First-principles data

- Rb2CrCl4 (I4/mmm): PBEsol magnetic moment 4.00 μB per formula unit
- pyrochlore-type Sc₂Si₂O₇: r2SCAN+rVV10 total magnetic moment 0.00 μB per formula unit
- BeInGaSe₄ (I4̄): r2SCAN net magnetic moment 0.00 μB/formula unit
- K₃AgU₂S₆ (C2/m): r2SCAN+rVV10 magnetic moment per formula unit 4.00 μB